Simulation summary

Calculations on FeMnCoO<sub>4</sub> in P4<sub>1</sub>22, No. 91 with r2SCAN+U yield a field gradient Vzz (Co) of -2.15 ×10²¹ V/m², a field gradient's asymmetry (Co) of 0.68, a quadrupole coupling size (Co) of 21.9 MHz, a highest NQR line (Co) of 4.46 MHz, a field gradient Vzz (Mn) of -4.24 ×10²¹ V/m² and a field gradient's asymmetry (Mn) of 0.32.
With r2SCAN+rVV10, we obtain for PuCdCsS<sub>3</sub> in Cmcm, No. 63 a net moment of 0.83 μB/atom.
Calculations on NiPd3 in I4/mmm with r²SCAN yield a magnetisation of 0.40 T and a spin polarisation at Fermi level of -75 %.
With r²SCAN, we obtain for the (001) face of PbPd<sub>2</sub>Sm in Pmma, No. 51 a work function of 3.85 eV.
Calculations on CaLaRu6B4 in Pmmm with r²SCAN yield an electrons per atom (filled shells, B 2p) of 2.4 and a band centre from the Fermi level (filled shells, B 2p) of -3.69 eV.
With r2SCAN+rVV10, we obtain for indium(I) chloride in Cmcm, No. 63 a largest Pockels coefficient of 0.00 pm/V, a largest n3r of 0.00 pm/V and a largest n3r over the permittivity along the field of 0.00 pm/V.
With Boltzmann equation in r2SCAN, we obtain for AuY<sub>2</sub>Se in R-3m, No. 166 (temperature: 300) a mean width of the phonons, as a share of their frequency, at 300 K by the Boltzmann equation in r2SCAN of 1.70 % and a share of the lattice thermal conductivity that is tunnelling between modes at 300 K by the Boltzmann equation in r2SCAN of 2.00 %.
With r²SCAN, we obtain for Ir<sub>2</sub>Cd<sub>2</sub>O<sub>7</sub> pyrochlore a shear modulus of 86 GPa and a Young's modulus of 225 GPa.
With HSE06 + spin-orbit coupling, we obtain for electron transport in Ti<sub>3</sub>PbO<sub>7</sub> in P2<sub>1</sub>/m, No. 11 a highest power factor over relaxation time (300 K) of 12 ×10¹⁰ W/(m K² s), a highest power factor over relaxation time (600 K) of 19 ×10¹⁰ W/(m K² s) and a highest power factor over relaxation time (900 K) of 23 ×10¹⁰ W/(m K² s).
Calculations on In<sub>2</sub>CoSc<sub>3</sub> in P4/mmm, No. 123 with LDA yield a density of states within about 0.2 eV of the Fermi level of 0.703 states/eV per atom, a spin polarisation near the Fermi level of -11.32 % and a largest spin moment on one atom of 0.414 μB.
Calculations on YTlS<sub>2</sub> in R-3m, No. 166 with r2SCAN+rVV10 yield a gap slope with pressure of -14.3 meV/GPa, a calculated gap slope with log volume of 0.75 eV and a hydrostatic bulk modulus of 52.5 GPa.
With r²SCAN, we obtain for Ir<sub>3</sub>RuCa<sub>2</sub>Ba<sub>6</sub>O<sub>18</sub> in Cm, No. 8 a hydrostatic bulk modulus of 98.0 GPa.
With r²SCAN, we obtain for OsScB<sub>2</sub> in Pnma, No. 62 a bulk modulus of 240 GPa.
With r²SCAN, we obtain for Y3AlTiS7 in P63 a shear modulus of 37.8 GPa, a Young's modulus of 95.0 GPa, a Poisson ratio of 0.26, a density of 3.77 g/cm³, a hydrostatic bulk modulus of 65.0 GPa and a universal anisotropy index of 0.10.
Calculations on Y2Fe2Al in P4/mbm with r²SCAN yield an energy of formation of -0.07 eV/atom.
With r2SCAN with HSE06 band edges, we obtain for interstitial H in ZrRhNaO<sub>4</sub> in Imma, No. 74 (under the most favorable growth conditions for the defect) a formation energy with Fermi level in mid gap of 0.79 eV.
Calculations on Al<sub>3</sub>AuCa in I4mm, No. 107 with r²SCAN yield a mean interband ε2 from 800 to 2500 nm of 21.
With r2SCAN+rVV10, we obtain for AlGaSrTe<sub>4</sub> in P4/nbm, No. 125 (absolute temperature 600 K) a median free path (heat carriers) of 19 nm, a median speed (heat carriers) of 1.8 km/s and a median lifetime (heat carriers) of 8.7 ps.
With r2SCAN+U, we obtain for barium monoferrite in P6<sub>3</sub>, No. 173 a calculated least direct gap of 3.50 eV.
With HSE, we obtain for calcium ruthenium trioxide in P6<sub>3</sub>22, No. 182 a calculated least direct gap of 0.94 eV.
Calculations on MnNb<sub>3</sub>B<sub>7</sub> in Cmcm, No. 63 with r²SCAN yield a field gradient Vzz (Mn) of 3.32 ×10²¹ V/m², a field gradient's asymmetry (Mn) of 0.68, a quadrupole coupling size (Mn) of 26.5 MHz and a highest NQR line (Mn) of 7.39 MHz.
With r2SCAN+U, we obtain for K2Co3(SO4)3(OH)2·2H2O in Cmc21 a mean Bader basin volume (K) of 20.0 Å³, a mean Bader basin volume (Co) of 9.5 Å³, a mean Bader basin volume (H) of 1.9 Å³, a mean Bader basin volume (S) of 3.4 Å³ and a mean Bader basin volume (O) of 14.9 Å³.
Calculations on SnIr<sub>4</sub>Sc<sub>5</sub> in P4/mmm, No. 123 with r²SCAN yield an electrons per atom (filled shells, Sc 3d) of 1.9, a band centre from the Fermi level (filled shells, Sc 3d) of -2.80 eV, an electrons per atom (filled shells, Ir 5d) of 8.1, a band centre from the Fermi level (filled shells, Ir 5d) of -3.06 eV, an electrons per atom (filled shells, Sn 5s) of 1.5 and a band centre from the Fermi level (filled shells, Sn 5s) of -7.68 eV.
With r2SCAN+rVV10 shifted to the HSE06 gap, we obtain for KCeBr4 in C2/m an onset of direct absorption at 1 per μm of 5.99 eV, a calculated onset above band gap of 1.74 eV, an onset of direct absorption at 10 per μm of 7.16 eV, a direct absorption at 589 nm of 0.00 per μm and an efficiency of an ideal solar cell 0.5 μm thick by direct absorption of 0.0 %.